Calculated properties

We ran r2SCAN+rVV10 on amorphous C:H (33 at.% H, ρ = 2.518 g/cm³) (remark: a learned potential made the glass; the glass is under strong stress) and found that its Cahill-Pohl minimum thermal conductivity at 300 K is 2.0 W/m·K, its glass-limit thermal conductivity from Cahill's formula for T ≫ Θ$_D$ is 5.3 W/m·K, its longitudinal sound velocity v$_l$ is 13.7 km s⁻¹ and its shear wave speed is 8.05 km s⁻¹.